DFT results

orthorhombic Cu$_3$Mg$_2$O$_5$ (No. 65) by r2SCAN+U → cell volume per atom 10.2 Å³/atom
monoclinic Ca$_2$P$_3$Zn$_2$ (No. 12) by r2SCAN → maximum phonon frequency 423 1/cm, first moment of the normalized phonon density of states 199 1/cm, Debye temperature from the mean phonon frequency 381 K, width of the largest phonon bandgap 69 1/cm, phonon zero-point energy E$_{ZP}$ 36.9 meV atom⁻¹, c$_V$(298 K) 0.527 J g⁻¹ K⁻¹
monoclinic NbTa$_3$Ti (No. 12) by r2SCAN → V$_{zz}$(Ti) 0.84 ×10²¹ V/m², Ti quadrupolar asymmetry parameter η$_Q$ 0.63, magnitude of C$_Q$(Ti) 5.03 MHz, highest ν$_{NQR}$(Ti) 1.03 MHz, V$_{zz}$(Nb) 1.37 ×10²¹ V/m², Nb quadrupolar asymmetry parameter η$_Q$ 0.64
hexagonal silicon pyrophosphate (No. 176), H$_\text{i}$ center, in the growth that favours it most by r2SCAN with HSE06 band edges → ΔE$_f$(q = +1) with the Fermi energy at the VBM -1.94 eV, ΔE$_f$(q = 0) with the Fermi energy at the VBM 3.07 eV, ΔE$_f$(q = -1) with the Fermi energy at the VBM 7.42 eV
TiCu2P (I41/amd) by r2SCAN → resistivity at 300 K with current parallel to a 35 μΩ-cm, ρ (I ∥ c) at 300 K 51 μΩ-cm
rhombohedral ErLiSe$_2$ (No. 166) by r2SCAN → shear modulus 28.6 GPa, Young's modulus E 71.0 GPa, Poisson's ratio 0.24, crystal density 6.09 g cm⁻³, bulk modulus 44.7 GPa, Ranganathan–Ostoja-Starzewski anisotropy index 0.62
tetragonal I$_8$In$_4$PbSr (No. 82) by r2SCAN+rVV10 → ΔE$_f$ -0.83 eV per atom
monoclinic Mn$_2$NpSe$_4$Tl$_2$ (No. 12) by r2SCAN+rVV10 → ΔE$_f$ -0.95 eV per atom
tetragonal AgCl$_3$Cs (No. 139), C$_\text{i}^{0}$ center, 40-atom cell, from the pure elements by r2SCAN → defect formation energy 3.27 eV
GaAs (P63/mmc) by r2SCAN → density of states N(E) averaged over approximately E$_F$ ± 0.2 eV 0.387 states/eV per atom, average Fermi velocity 8.110 10⁵ m/s, relative energy vs. the sphalerite-type polymorph 454.8 meV atom⁻¹
rhombohedral CaO$_6$Rh$_2$Ru (No. 146) by r2SCAN → nearest-neighbour bond length d(Ru–O) 1.99 angstrom, nearest-neighbour bond length d(Rh–O) 2.03 angstrom, nearest-neighbour bond length d(Ca–O) 2.21 angstrom
tetragonal AgMnSc$_2$ (No. 123) by r2SCAN → resistivity–mean free path product along the worst axis 11.8 ×10⁻¹⁶ Ω m², transport spin polarisation 47 %
rhombohedral AuFO (No. 148), conduction-band electrons by HSE06 + spin-orbit coupling → maximum PF/τ at 300 K 8.5 ×10¹⁰ W/(m K² s), maximum PF/τ at 600 K 13 ×10¹⁰ W/(m K² s), maximum PF/τ at 900 K 15 ×10¹⁰ W/(m K² s)
Nb2BN (Cmcm) by r2SCAN → crystal density 7.92 g cm⁻³, decomposition energy ΔE$_d$ (compound minus competing phases) 33 meV atom⁻¹, cohesive energy of the solid 7.02 eV per atom, electronic density of states at the Fermi level N(E$_F$) 0.26 per eV per atom [measured: density 7.85 g/cm³ (orthorhombic, powder, X-ray density, nitrogen-deficient Nb2BN(1-x), X-ray diffraction)]
Ni21In2P6 (Fm-3m) by r2SCAN → bulk elastic modulus 203 GPa
Zr4C2Se (R-3m) by r2SCAN → bare intraband plasma frequency ħω_p 2.15 eV, lowest bare plasma energy over all polarisations 0.95 eV, energy of the lowest plasmon mode 18.95 eV, total solar absorptance of an opaque surface 51 %, daylight transmission at 10 nm thickness 39 %, hyperbolic bandwidth 0.00 eV
orthorhombic sodium pentafluoroantimonate(III) (No. 19) by r2SCAN → ion-clamped dielectric constant 2.17, ionic permittivity 4.15, refr. index 1.47, double refraction 0.038, normal-incidence reflectivity from ε$_∞$ 0.037, electronic polarisability 8.15 Å³ per formula unit [measured: refractive index 1.476 (at 589 nm, greatest principal value)]
rhombohedral Al$_3$MnSb$_3$Te$_2$Zn (No. 160) by r2SCAN+rVV10 → crystal density 4.65 g cm⁻³, decomposition energy ΔE$_d$ (compound minus competing phases) 22 meV atom⁻¹, cohesive energy of the solid 3.32 eV per atom
rhombohedral indium gallium zinc oxide (No. 160), Co$_\text{Zn}$ center by DD-RSH-CAM (remark: further charges may be stable) → full width at half maximum of the emission band at 300 K for hole capture at charge 0 0.73 eV
hexagonal Ba$_5$Ga$_5$Si (No. 187), V$_\text{Ga}^{0}$ center (4-fold site), 33-atom cell by r2SCAN → average outward relaxation of the first-neighbor shell around the defect -0.044 angstrom, maximum atomic displacement in the host lattice 0.297 angstrom
tetragonal CuGeZr$_4$ (No. 97) by r2SCAN → Zr 4d PDOS at E$_F$ (states/eV/Zr atom) 1.43, Cu 3d PDOS at E$_F$ (states/eV/Cu atom) 0.24, Ge 4s PDOS at E$_F$ (states/eV/Ge atom) 0.011, Ge 4p PDOS at E$_F$ (states/eV/Ge atom) 0.29
orthorhombic BaCu$_2$GeS$_4$ (No. 23) by r2SCAN + spin-orbit coupling → valence-band spin splitting 0.00 meV, k-linear spin-splitting coefficient of the valence band 0.06 eV Å, spin-splitting energy ΔE (CB) 0.00 meV
orthorhombic AlFe$_2$Y (No. 51) by r2SCAN → shear modulus 55.1 GPa, Young's modulus E 137 GPa, Poisson's ratio 0.25, crystal density 5.45 g cm⁻³, bulk modulus 89.8 GPa, Ranganathan–Ostoja-Starzewski anisotropy index 0.99
rhombohedral Sc$_2$SrZn$_9$ (No. 166) by r2SCAN → Fermi-level density of states 0.54 per eV per atom
cubic Hf3N4 (I-43d), +3% uniaxial strain along [110], other dimensions held by HISS → lowest ω$_{opt}$(Γ) (< 0 if imaginary) 85.59 1/cm
tetragonal FRhSe$_3$Sr$_2$ (No. 123) by r2SCAN → total magnetic moment per atom 0.00 μ_B/atom
trigonal Ag$_3$Al$_2$GaS$_6$ (No. 157) by r2SCAN+D3(BJ) (remark: doubtful) → average electron effective mass 0.43 m_0
orthorhombic GeSnZr (No. 63) by r2SCAN → ΔE$_f$ -0.48 eV per atom
rhombohedral MgNi$_4$O$_8$ (No. 166) by r2SCAN+U shifted to the HSE06 gap → calculated onset–gap separation (E$_{onset}$ − E$_{gap}$) 0.57 eV, direct absorption edge (α = 10 μm⁻¹) 3.03 eV, absorption coefficient at 589 nm from direct transitions 0.0080 per μm, ideal solar cell efficiency η (thickness L = 0.5 μm, direct absorption) 9.6 %
orthorhombic MgPdZn (No. 63) by r2SCAN → ħω_p 6.26 eV, root-mean-square Fermi velocity 9.65 ×10⁵ m/s, interconnect figure of merit ρλ 12.6 ×10⁻¹⁶ Ω m², smallest intraband plasma frequency 5.47 eV, maximum Drude plasma frequency 6.87 eV, ρλ along the most favorable axis 10.7 ×10⁻¹⁶ Ω m²
BaErMn2O5 (P4/nmm) by r2SCAN+U → Ba 5d PDOS at E$_F$ (states/eV/Ba atom) 0.001, Er 5d PDOS at E$_F$ (states/eV/Er atom) 0.005, Mn 3d PDOS at E$_F$ (states/eV/Mn atom) 0.17, O 2p PDOS at E$_F$ (states/eV/O atom) 0.046
(20-1) monoclinic HfN$_4$Sc$_5$ surface (No. 12), a half-occupied layer of Sc termination above 2 N by r2SCAN → azimuthally averaged tensile surface stress 0.1 N/m